DFT results

[r²SCAN+rVV10] CaCuScTe3 (space group P2_1/m): C46 = 0.2 GPa
[r2SCAN] CaTa6C3S6 (space group C2/m): C44 = 37.1 GPa, C55 = 36.8 GPa, C66 = 93.0 GPa, C15 = -1.1 GPa, C25 = 1.8 GPa, C35 = 0.3 GPa
[r2SCAN] Sc8As4Se3 (space group C2/m): C44 = 43.1 GPa, C55 = 42.4 GPa, C66 = 40.9 GPa, C15 = 0.9 GPa, C25 = 0.7 GPa, C35 = 1.0 GPa
[r²SCAN+rVV10] Ba5Te4S (space group Immm): C44 = 12.6 GPa, C55 = 36.1 GPa, C66 = 12.8 GPa